Computed values

Task: estimate the r2SCAN+rVV10 shifted to the HSE06 gap result for Li3PSe4 (space group P-43m).
Answer: onset of direct absorption at 10 per μm 4.08 eV, direct absorption at 589 nm 0.00 per μm and efficiency of an ideal solar cell 0.5 μm thick by direct absorption 0.6 %